Simulation summary

rhombohedral Ba₂OsBiO₆ [R-3], +1.5% strain along [1-100], no Poisson relaxation | GGA-PBEsol (remark: not the ground state) | min. optical phonon freq. at Γ (imag. as negative): 48.16 cm-1
monoclinic Sn₃SiO₅ [C2] | r2SCAN+rVV10 | average volume per atom: 15.6 Å^3/atom
pyrochlore Eu₂Ti₂O₇ | HSE06 hybrid DFT | calculated Eg^dir: 3.14 eV
orthorhombic Y₂CoRhGa [Imm2] | r2SCAN meta-GGA | electron occupation of the 4d subshell per yttrium atom: 2.0 | DOS-weighted average of E − EF over occupied Y 4d states: -2.21 eV | electron occupation of the 3d subshell per cobalt atom: 7.8 | DOS-weighted average of E − EF over occupied Co 3d states: -1.85 eV | electron occupation of the 4d subshell per rhodium atom: 8.4 | DOS-weighted average of E − EF over occupied Rh 4d states: -2.64 eV
monoclinic Ag₂AlF₆ [P2₁/c] | r2SCAN meta-GGA | ΔEf: -2.39 eV per atom
tetragonal LuFe₂B₂ [I4/mmm] | r2SCAN meta-GGA | magnetic polarization J: 0.70 T | Fermi-level spin polarization: 29 %
PbCO2Cl [C2/m] | GGA-PBEsol | min. optical phonon freq. at Γ (imag. as negative): 35.46 cm-1 | ⟨ε∞⟩: 4.744 | mean long-wavelength refractive index: 2.178
monoclinic Zn₂HgPI₃ [Pm] | GGA-PBEsol | min. optical phonon freq. at Γ (imag. as negative): 25.98 cm-1 | ⟨ε∞⟩: 6.358 | mean long-wavelength refractive index: 2.522
Lu2TiO5 [Pnma], at 600 K | r2SCAN meta-GGA | third-order anharmonic force in classically sampled thermal configurations as a percent of the harmonic force: 20 | Γ_4ph as a percentage of Γ_total for heat-carrying phonons: 7 | 100 × κC/(κP + κC): 21
Zn2Si2As3P [C2], Si on Zn's site | HSE06 hybrid DFT | (2+/+) thermodynamic transition level above the valence band edge: 1.22 eV | (2+/+) thermodynamic transition level below the conduction band edge: 0.57 eV | (+/0) thermodynamic transition level above the valence band edge: 1.41 eV | (+/0) thermodynamic transition level below the conduction band edge: 0.38 eV
orthorhombic CaBi₂O₅ [Cmcm] | HSE06 with spin–orbit coupling | undoped b-axis Seebeck coefficient at 900 K: 18 μV K⁻¹
triclinic Tm₃AuO₆ [P-1] | r2SCAN meta-GGA | Au–O nearest-neighbor distance: 1.99 Å | Tm–O nearest-neighbor distance: 2.17 Å
trigonal NaPbGaF₆ [P312] | HSE06 hybrid DFT | calculated E_gap: 6.25 eV
orthorhombic Mg₃CdO₄ [Pmn2₁], (010) surface plane, terminated by MgCdO over O, from the bulk band edges | HSE06 hybrid DFT | VBM depth below vacuum: 6.70 eV
monoclinic LaVOSe₂ [C2/m], (010) surface plane, 7.8 Å thick | HSE06 hybrid DFT | VBM depth below vacuum: 4.55 eV
MnAu2Ag6 [C2/m] | r2SCAN meta-GGA | magnetization M: 0.49 μB/atom
monoclinic YAg₅ [C2/m] | r2SCAN meta-GGA | ΔEf: -0.10 eV per atom
Fr2NaLaCl6 [Fm-3m] | r2SCAN+rVV10 | convex hull distance ΔE_hull: 0.0 meV per atom | density ρ: 4.16 g/cc | heat of formation with spin-orbit effects included: -2.513 eV per atom
HoAl [Pbcm] | r2SCAN meta-GGA | intraband plasma frequency: 2.34 eV | rms band velocity at the Fermi level: 2.93 ×10⁵ m/s | ρ0 × λ: 28.7 ×10⁻¹⁶ Ω m² | minimum plasma frequency: 1.69 eV | largest intraband plasma frequency: 3.00 eV | ρ × λ (best axis): 18.8 ×10⁻¹⁶ Ω m²
orthorhombic BaCuScTeS₂ [Cmcm] | r2SCAN+rVV10 shifted to the HSE06 gap | index of refraction along a at a wavelength of 589 nm: 3.02 | nb(589 nm): 2.88 | RI at 589 nm (along c): 3.50
tetragonal La₄SnSe₃ [I4/mmm] | HISS | elastic stiffness coefficient c33: 166.0 GPa | elastic stiffness coefficient c44: 23.96 GPa | isotropic Poisson ratio (VRH): 0.259 | polycrystalline P-wave velocity: 4.345 km/s | transverse acoustic velocity vT in polycrystalline form: 2.479 km/s | θD from elastic constants: 263.5 K
TlCr5S8 [C2/m] | r2SCAN meta-GGA | Tl-site Vzz: -6.23 ×10²¹ V/m² | EFG asymmetry parameter η at the Tl site: 0.17
tetragonal SrAu₂O₄ [I4₁/a], Sr-site vacancy, Δμ from equilibrium with the host's decomposition products | r2SCAN with HSE06 band edges (remark: further charges may be stable) | E_form (EF at midgap): 4.57 eV
tetragonal Ba₅Bi₂O₂ [P4/mmm] | r2SCAN with spin–orbit coupling (remark: The undoped crystal's own electrons and holes change the coefficient by 10 μV/K or more up to 10¹⁸ per cm³ at 300 K, up to 10¹⁹ at 600 K and up to 10¹⁹ at 900 K, and the second set's often at heavier doping and lower temperature too. Those values hang on the gap, and on giving electrons and holes the same relaxation time. r2SCAN usually makes a gap too narrow. HSE06 gives these bands a gap of 0.16 eV) | Seebeck coefficient S (undoped, DOS scattering, 300 K): 44 μV K⁻¹ | Seebeck coefficient S (undoped, DOS scattering, 600 K): 36 μV K⁻¹ | Seebeck coefficient S (undoped, DOS scattering, 900 K): 23 μV K⁻¹